DFT results

ScSAt (Pmmn, orthorhombic) by r2SCAN+rVV10 => energy above the convex hull 0.0 meV/atom, density ρ 5.16 g/cm³, formation energy E_f calculated with spin–orbit coupling (SOC) -1.694 eV atom⁻¹
Ni₆AgS₈ (R3̄, rhombohedral) by r2SCAN with spin–orbit coupling => spin magnetization μ₀M 0.12 T